First-principles data

HSE predicts that a Si dopant on a B site in calcite-type ScBO3 (R-3c) has a (0/1+) defect level above the top of the valence band of 4.95 eV, a (0/1+) defect level below the bottom of the conduction band of 1.35 eV, a (1-/0) defect level above the top of the valence band of 4.97 eV and a (1-/0) defect level below the bottom of the conduction band of 1.33 eV.

HSE gives interstitial Nb in LiNb3O8 (Cmcm) a (4+/5+) defect level above the top of the valence band of 2.85 eV, a (4+/5+) defect level below the bottom of the conduction band of 1.30 eV, a (3+/4+) defect level above the top of the valence band of 3.48 eV, a (3+/4+) defect level below the bottom of the conduction band of 0.67 eV, a (2+/3+) defect level above the top of the valence band of 3.86 eV and a (2+/3+) defect level below the bottom of the conduction band of 0.29 eV.